First-principles data

monoclinic AgAsKRb (space group #11) was studied in PET-OMat-S (machine-learned potential) (remark: without LO-TO splitting), where its highest zone-center phonon frequency equals 205 cm-1.
rhombohedral BS2Tl (space group #166) was studied in r²SCAN (remark: without LO-TO splitting), where its highest zone-center phonon frequency equals 738 cm-1.
trigonal O6SnTi2 (space group #162) was studied in r²SCAN (remark: has imaginary modes; without LO-TO splitting), where its highest zone-center phonon frequency equals 743 cm-1.
Fe2TiO5 (space group C2/c) was studied in r²SCAN+U (remark: without LO-TO splitting), where its highest zone-center phonon frequency equals 745 cm-1.